Calculated properties

| Crystal | Symmetry | System | Method | Remark | Result |
|---|---|---|---|---|---|
| Zn6Sr2Ge3 | #189 | - | r2SCAN | - | reflectivity at 450 nm 57 %; reflectivity at 550 nm 52 %; reflectivity at 633 nm 48 %; reflectivity at 650 nm 47 % |
| AgRh2Ge | #221 | - | r2SCAN | - | average volume per atom 14.6 Å³/atom |
| TaOs3Be8 | P3m1 | - | r2SCAN | - | L* (CIELAB colour) 77; CIE a* 3; b* -4; chroma in the CIE L*a*b* colour space 5 |
| Zr3O3N2 | #8 | S at the N position, site at 0.09 0 0.18, multiplicity 2, Wyckoff letter a | DD-RSH-CAM | further charges may be stable | charge-state transition level (+1/0) referenced to the VBM 4.34 eV; charge-state transition level (+1/0) under the CBM 0.25 eV |